Computed values

1. iron distannide(101) surface [I4/mcm, no. 140], slab: large: RPBE RPBE-calculated hydrogen adsorption energy ΔE_H* 0.12 eV, RPBE adsorption energy of CO -1.36 eV, RPBE adsorption energy difference ΔE_H − ΔE_CO 1.48 eV
2. Hf₃NbN₄ [Pmm2, no. 25]: DFT (PBEsol) density of electronic states g(E) within roughly 0.2 eV on either side of the Fermi level 0.589 states/eV per atom, G_Hill 164.3 GPa, Young's modulus (Voigt–Reuss–Hill average) 410.1 GPa, polycrystalline Poisson's ratio ν (Hill average) 0.248, speed of sound (longitudinal, polycrystalline) 6.282 km/s, shear sound speed (polycrystalline) 3.636 km/s
3. amorphous Zr67Al33 oxynitride with 49% N: r2SCAN+rVV10 (remark: a learned potential made the glass; this method failed its lab check; its conductivities tend to be low) Allen-Feldman thermal conductivity at 600 K 1.17 W/(m·K)
4. Sc₂Fe₃Ge [P6₃/mmc, no. 194]: DFT (r2SCAN) real part ε1 of the complex permittivity for 633 nm light -1.7, ε2 at 633 nm 24